First-principles data

Ag<sub>3</sub>ZnAl<sub>2</sub> [Pmmn, no. 59] was studied in DFT (r2SCAN), where its ρ × λ (worst axis) equals 13.5 ×10⁻¹⁶ Ω m².
Within BEEF-vdW, Ti<sub>2</sub>S<sub>3</sub> [R-3, no. 148] (+3% uniaxial strain along [11-20], other dimensions held) is found to have a DOS near E<sub>F</sub> (about ±0.2 eV) of 0.702 states/eV per atom.